Calculated properties

Q: What does r2SCAN give for tetragonal SnCr2 (I4/mmm, #139)?
A: The conventional cell volume is 85.20 Å³ and the number of formula units Z is 2.

Q: What does r2SCAN give for rhombohedral UNaO4 (R-3m, #166)?
A: The conventional cell volume (hexagonal axes) is 240.0 Å³ and the number of formula units Z is 3.